According to HISS, hexagonal nickel carbide (Ni3C) [P6_322] has a density of states within about 0.2 eV of the Fermi energy of 0.350 states/eV per atom.

At the r²SCAN level, CrIr3 [Pm-3m] (+2% uniaxial strain along [111]) shows a density of states within about 0.2 eV of the Fermi energy of 0.677 states/eV per atom, a ⟨v_F⟩ of 5.852 10⁵ m/s, a spin polarization P close to the Fermi level of 40.69 %, a max. atomic spin moment m_s of 2.461 μ_B, an energy relative to the unstrained structure of 10.35 meV atom⁻¹ and a uniaxial stress (tension positive) of 11.74 GPa.